When TiZr<sub>2</sub>TaSe<sub>8</sub> (titanium zirconium tantalum selenide) (P2/m, No. 10) is calculated with r²SCAN+D3(BJ), the unit cell volume (12 atoms) is 284.3 Å³.
When corundum-type In<sub>2</sub>S<sub>3</sub> is calculated with MACE-MPA-0 (machine-learned potential), the unit-cell volume (hexagonal axes, Z = 6) is 678.9 Å³ and the volume per atom is 22.63 Å³.